Task: estimate the r2SCAN+rVV10 result for Ba2PbO6H6 in No. 148.
Answer: average volume per atom 12.1 A^3/atom

Task: estimate the HSE06 hybrid DFT result for InAsS4 in No. 82.
Answer: formation energy per atom -0.29 eV per atom

Task: estimate the HSE06 + SOC result for Al6Ge5 in R-3c.
Answer: undoped thermopower S at 600 K with relaxation time inversely proportional to the DOS 318 uV/K and undoped thermopower S at 900 K with relaxation time inversely proportional to the DOS 194 uV/K

Task: estimate the r2SCAN meta-GGA result for SnCdNa2S4 in No. 82 (under +3.38% shear between [110] and [001]).
Answer: softest optical mode frequency at q = 0 (negative if unstable) 73.00 1/cm, orientationally averaged electronic relative permittivity ε_r,∞ 4.156 and long-wavelength index of refraction (isotropic average) 2.039